First-principles data

Crystal; Space group; Functional; Result
rock-salt MgSe; Fm-3m; PET-OMAD-S (machine-learned potential); "conventional cell volume (8 atoms) 161.6 Å³; volume per atom 20.20 Å³"
CuCaSrF6; C2/c; r²SCAN+U; "cell volume V 555.1 Å³; number of atoms in the cell 36"
ordered Mg0.25Cd0.75Se; I-42m; rev-vdW-DF2; "volume of the conventional unit cell 453.6 Å³; number of atoms in the cell 16"
Mn2LaBaS5; P4/mmm; DFT (PBEsol); "unit cell volume (Z = 1) 192.7 Å³; volume per atom 21.41 Å³"